Computed values

Hf3O8Si (No. 12) by PBE => cell volume (24 atoms) 274.4 Å³
KRbTe2 (No. 189) by r2SCAN => cell volume 550.1 Å³, number of formula units Z 3, volume per atom 45.84 Å³
CuS3Sc3Te2 (No. 189) by PET-OMAD-S (machine-learned potential) => cell volume 287.1 Å³, number of atoms in the cell 9
α-sodium molybdate by PBE => cell volume (56 atoms) 783.4 Å³, volume per atom 13.99 Å³
C3HfTiW (No. 44) by AM05 => cell volume 127.5 Å³, number of formula units Z 2, volume per atom 10.63 Å³
PScTi (No. 129) by r2SCAN => cell volume 99.69 Å³, number of atoms in the cell 6
N3Si2Zr (No. 164) by PET-OMat-S (machine-learned potential) => cell volume (Z = 1) 56.85 Å³
N4TiZn2Zr (No. 7) by r2SCAN => cell volume 183.8 Å³, number of formula units Z 2
AgCu4Zn5 (No. 123) by r2SCAN => cell volume (10 atoms) 130.6 Å³, volume per atom 13.06 Å³
CN2O3Y6 (No. 12) by r2SCAN => cell volume 348.7 Å³, number of formula units Z 2, volume per atom 14.53 Å³
Cl6GaTa2 (No. 12) by r²SCAN+rVV10 => cell volume 416.0 Å³, number of formula units Z 2
ordered Mg0.2Hg0.8Se (No. 160) by r2SCAN => cell volume (hexagonal axes, 30 atoms) 866.5 Å³, volume per atom 28.88 Å³
dipotassium cyanurate (No. 63) by r2SCAN => cell volume 593.8 Å³, number of formula units Z 4
gallium selenide (No. 58) by PET-MAD-S 1.6 (machine-learned potential) => cell volume (8 atoms) 212.6 Å³
In4Mg3Sn (No. 12) by r2SCAN => cell volume (16 atoms) 380.5 Å³
Li2NbO6Os (No. 148) by SevenNet-0 (machine-learned potential) => cell volume (hexagonal axes) 324.0 Å³, number of formula units Z 3
niobium iron antimonide half-Heusler by r²SCANh => cell volume (12 atoms) 205.2 Å³
lanthanum aluminate (No. 74) by PBE+D3 => cell volume 220.1 Å³, number of atoms in the cell 20
ditungsten nitride (No. 162) by optB88-vdW => cell volume 113.1 Å³, number of atoms in the cell 9, volume per atom 12.57 Å³
Zr2I5F (Amm2) by rVV10 => cell volume 590.9 Å³, number of atoms in the cell 16
alpha′-Ag3In (Pm-3m) by revPBE => cell volume 79.01 Å³, number of formula units Z 1, volume per atom 19.75 Å³
HfO8Ta3 (No. 47) by PBEsol => cell volume (12 atoms) 142.7 Å³, volume per atom 11.89 Å³
MoNi6Si6 (No. 191) by GFN1-xTB (tight binding) => cell volume (Z = 1) 176.5 Å³, volume per atom 13.58 Å³
CaTiSeO6 (P-31m) by r2SCAN => cell volume (18 atoms) 227.4 Å³
aluminum nitride (No. 187) by revPBE+D3(BJ) => cell volume 17.11 Å³, number of formula units Z 1
MgCr4S8 (R3m) by PBE => cell volume (hexagonal axes) 714.1 Å³, number of formula units Z 3
As2Mg4Se (No. 227) by r2SCAN => cell volume (Z = 8) 1374 Å³
Mn3Si (Pm-3m) by PW91 => cell volume 46.53 Å³, number of atoms in the cell 4
AlB2N2P (P3m1) by PBE => cell volume (6 atoms) 58.09 Å³
silver astatide (No. 216) by LAK => cell volume 329.5 Å³, number of atoms in the cell 8
GaIn3S2Te4 (No. 1) by PET-OMat-S (machine-learned potential) => cell volume 342.9 Å³, number of formula units Z 1
AlAuGaTi (No. 47) by PBEsol => cell volume 62.61 Å³, number of atoms in the cell 4